DFT results

With DFT (r2SCAN), we obtain for LiCaAl4 (space group F-43m) a mass density of 2.16 g/cm3, an energy relative to the most stable decomposition products of 56 meV/atom, an E$_{coh}$ per atom of 3.19 eV atom⁻¹ and a N(E$_{F}$) of 0.60 per eV per atom.
With DFT (r2SCAN), we obtain for W$_{9}$O$_{24}$Cl$_{5}$ (space group P2, no. 3) (non-spin-polarized) a V/N of 23 Å³ per atom.
Calculations on Ga$_{4}$AlSbAs$_{4}$ (space group Cm, no. 8) with MACE-MPA-0 (machine-learned potential) yield a polycrystalline P-wave velocity of 4.538 km s⁻¹, a polycrystalline shear wave velocity of 2.486 km s⁻¹ and a Debye temperature from elastic constants of 283.4 K.
Experimentally, NaSH (R-3m) has a formation enthalpy of -237.23 kJ/mol (298 K). Calculations on sodium hydrosulfide (NaSH) (space group P2$_{1}$/m, no. 11) with the RPA on formation and cohesion (on PBEsol's orbitals) yield a RPA cohesive energy of 2.84 eV atom⁻¹ and an E$_{f}$ (RPA) of -0.83 eV atom⁻¹.
In the lab, TiF2 (phase not stated) shows a density of 3.79 g/cm³ (powder, 298 K). Calculations on titanium difluoride (TiF$_{2}$) (space group P$\bar{3}$m1, no. 164) (non-spin-polarized) with r2SCAN+rVV10 yield a mass density of 4.23 g/cm3, an E$_{coh}$ per atom of 5.21 eV atom⁻¹ and a N(E$_{F}$) of 0.281 per eV per atom.
With MACE-MPA-0 (machine-learned potential), we obtain for TiTaGe2 (space group P4/mmm) a ΔH$_{f}$ of -0.3 eV atom⁻¹.
With r2SCANh, we obtain for SrYb$_{2}$O$_{3}$ (space group P$\bar{3}$m1, no. 164) a theoretical band gap E$_{g}$ of 0.1 eV.
Calculations on La$_{2}$NiCrO$_{6}$ (space group P$\bar{1}$, no. 2) with DFT (r2SCAN) yield a mass density of 6.91 g/cm3, an energy relative to the most stable decomposition products of 3 meV/atom and an E$_{coh}$ per atom of 6.14 eV atom⁻¹.